{"compound": "CaVZnF6", "space_group": "P312", "method": "PBEsol", "remark": "another spin order may be lower", "magnetic moment [μB/formula unit]": 3.00}
{"compound": "YFe₄Ge₂", "space_group": "P4₂/mnm, #136", "method": "r²SCAN", "magnetic moment [μB/formula unit]": 9.90}
{"compound": "Sc₃C₂F", "space_group": "Cmcm, #63", "method": "PBEsol", "magnetic moment [μB/formula unit]": 0.00}
{"compound": "TbTa₂Os₂", "space_group": "I4/mmm, #139", "method": "r²SCAN", "remark": "4f moments left out", "magnetic moment [μB/formula unit]": 0.00}
{"compound": "GeMnFe₃O₇", "space_group": "P6₃, #173", "method": "PBE+U", "magnetic moment [μB/formula unit]": 0.00}
{"compound": "WMo₂GeSi₅", "space_group": "Cmmm, #65", "method": "r²SCAN", "magnetic moment [μB/formula unit]": 0.00}
{"compound": "RbLiTl₂O₄", "space_group": "R3m, #160", "method": "r²SCAN", "magnetic moment [μB/formula unit]": 0.00}
{"compound": "Sc2NiSi", "space_group": "P21/m", "method": "r2SCAN+rVV10", "magnetic moment [μB/formula unit]": 0.00}
{"compound": "BaVS3", "space_group": "P63/mmc", "method": "PBEsol", "magnetic moment [μB/formula unit]": 0.65}
{"compound": "barium monoxide", "space_group": "P6̄m2, #187", "method": "r²SCAN", "magnetic moment [μB/formula unit]": 0.00}
{"compound": "ScW₂Mo", "space_group": "P4/nmm, #129", "method": "PBEsol", "magnetic moment [μB/formula unit]": 0.00}
{"compound": "MoCoNi₂", "space_group": "F4̄3m, #216", "method": "PBE", "remark": "another spin order may be lower", "magnetic moment [μB/formula unit]": 0.81}